DFT results

crystal & symmetry & theory & remark & magnetic moment per formula unit [μB] \\
\hline
RbRe2O6 & Fd-3m, No. 227 & PBEsol & - & 2.04 \\
CuPtO2 & I4_122, No. 98 & r2SCAN & - & 0.00 \\
CoAg3Cu4 & Pmm2, No. 25 & r2SCAN & another spin order may be lower & 1.84 \\
MoN2 & P-6m2, No. 187 & HSE06 & - & 0.00 \\
Fe2Ge & P6/mmm & r2SCAN & - & 0.00 \\
Y2FePtC & P4/mmm, No. 123 & r2SCAN & - & 0.00 \\
TiO2 & Imma, No. 74 & r2SCAN & - & 0.00 \\
MoCo & Pm-3m, No. 221 & r2SCAN & not the ground state & 2.55 \\
CaThTe2 & P63/mmc & HSEsol & - & 0.00 \\
Sr3BeIn8I32 & Cm, No. 8 & optB86b-vdW & - & 0.00 \\
Sr2Nb2SiO7 & Pca2_1, No. 29 & r2SCAN & - & 0.00 \\
Nb2InC MAX phase & P63/mmc & r²SCAN+rVV10 & - & 0.00 \\